Simulation summary

chalcopyrite BeGeAs₂, (110) slab, slab thickness = 11.4 Å / TASK / VBM depth below vacuum: 5.23 eV
CaZnO₂ in Pna2₁, (010) slab, terminated by O over CaZn, O and CaZnO, from the bulk band edges / DFT-HSE06 / VBM depth below vacuum: 5.66 eV
CsCl-type CsI in Pm-3m, (211) surface, ending in CsI over CsI, from the bulk band edges / r²SCAN+rVV10 / VBM depth below vacuum: 5.45 eV [observed: CsI (Pm-3m): surface ionisation energy = 6.45 eV (photoelectric threshold)]
Cu2Ga2Se3S in C2, (110) surface, ending in Se over Ga, from the bulk band edges / DFT-HSE06 / VBM depth below vacuum: 5.68 eV
NbI₂Cl₂ in Immm, (011) slab / r²SCAN+rVV10 / VBM depth below vacuum: 6.35 eV
GdCuOSe in P4/nmm, (100) slab, slab thickness = 5.8 Å / DFT-HSE06 / VBM depth below vacuum: 3.86 eV
Cd₂P₃I in C2/c, (010) slab, slab thickness = 4.6 Å / optB86b-vdW / VBM depth below vacuum: 4.48 eV
RbPtO6I in P312, (11-20) surface, 5.2 Å film / DFT-HSE06 / VBM depth below vacuum: 7.07 eV
Cs₂MgCl₄ in Pnma, (001) slab, terminated by Cs over 2 Cl, from the bulk band edges / DFT-HSE06 / VBM depth below vacuum: 7.33 eV
TiO(SO₄) in C2/c, (001) slab, terminated by O over Ti, from the bulk band edges / DFT-r2SCAN / VBM depth below vacuum: 9.35 eV
HgZnS2 in Pmc21, (110) surface, ending in HgZnS2 over HgZnS2, from the bulk band edges / DFT-HSE06 / VBM depth below vacuum: 6.35 eV
Cu₂BeGeS₄ in I4̄2m, (001) slab / DFT-r2SCAN / VBM depth below vacuum: 4.70 eV
BaGeO₃ in P6₃cm, (112̄0) slab / DFT-r2SCAN / VBM depth below vacuum: 4.42 eV
BaIn₂Te₂S₂ in Cccm, (011) slab, terminated by Te over S, from the bulk band edges / DFT-HSE06 / VBM depth below vacuum: 6.23 eV
LiLa₂O₃H in Immm, (010) slab, slab thickness = 5.6 Å / DFT-PBEsol / VBM depth below vacuum: 3.36 eV
MgSiP2 in Pna21, (100) surface, ending in P over Mg, from the bulk band edges / DFT-HSE06 / VBM depth below vacuum: 5.99 eV